{"compound": "rhombohedral RbLuSe2", "space_group": "R-3m, #166", "method": "r2SCAN+rVV10", "hull distance [meV/atom]": 0.0, "cohesive energy E_c [eV/atom]": 4.68, "ρ [g/cm3]": 6.02}
{"compound": "HfO2 covered by Ru3Co", "method": "r2SCAN with HSE06 band edges", "remark": "a learned potential made the glass; doubtful", "p-type Schottky barrier [eV]": 3.414}
{"compound": "Y3Os", "space_group": "Pnma", "method": "DFT-r2SCAN", "closest Y–Os contact distance [angstrom]": 2.73}
{"compound": "Mg8NiIn5", "space_group": "I-4", "method": "DFT-r2SCAN", "closest Mg–Ni contact distance [angstrom]": 2.55, "closest Mg–In contact distance [angstrom]": 2.88}
{"compound": "hexagonal VNi6Pt", "space_group": "P-6m2, #187", "method": "DFT-r2SCAN", "R at λ = 450 nm [%]": 65, "R at λ = 550 nm [%]": 67, "R at λ = 633 nm [%]": 67, "R at λ = 650 nm [%]": 67}
{"compound": "rhombohedral Ba7Ir12B12", "space_group": "R-3m, #166", "method": "DFT-r2SCAN", "shear elastic modulus [GPa]": 46.1, "Young's modulus E [GPa]": 122, "Poisson's ratio σ": 0.32, "ρ [g/cm3]": 9.91, "bulk modulus B [GPa]": 115, "universal anisotropy": 1.5}
{"compound": "orthorhombic CsTbCdSe3", "space_group": "Cmcm, #63", "system": "at 300 K", "method": "r2SCAN+rVV10", "upper cut-off frequency enclosing 50% of the integrated spectral thermal conductivity κ(ω) for 100 nm grains [cm⁻¹]": 44, "upper cut-off frequency enclosing 90% of the integrated spectral thermal conductivity κ(ω) for 100 nm grains [cm⁻¹]": 127}
{"compound": "Al2O3 covered by largely disordered AlY, with 4.5 O/nm² at the interface", "method": "DFT-r2SCAN", "remark": "a learned potential made the glass", "workfunction of the detached gate metal [eV]": 3.145}
{"compound": "GdP", "system": "film, in (001) orientation,, about 8 Å thick", "method": "DFT-PBEsol", "work function φ [eV]": 3.86}
{"compound": "cubic NaDyCu6O8", "space_group": "Pm-3, #200", "method": "r2SCAN+U", "K_0 [GPa]": 164}
{"compound": "tetragonal InVO4", "space_group": "I4_1/amd, #141", "system": "hole carriers", "method": "HSE06 with spin–orbit coupling", "maximum PF/τ at 300 K [×10¹⁰ W/(m K² s)]": 9.1, "maximum PF/τ at 600 K [×10¹⁰ W/(m K² s)]": 24, "maximum PF/τ at 900 K [×10¹⁰ W/(m K² s)]": 36}
{"compound": "monoclinic V4Mo3Cr2", "space_group": "C2/m, #12", "method": "DFT-r2SCAN", "stiffness matrix element C11 [GPa]": 405, "stiffness matrix element C12 [GPa]": 153, "stiffness matrix element C13 [GPa]": 155, "stiffness matrix element C22 [GPa]": 334, "stiffness matrix element C23 [GPa]": 227, "stiffness matrix element C33 [GPa]": 326}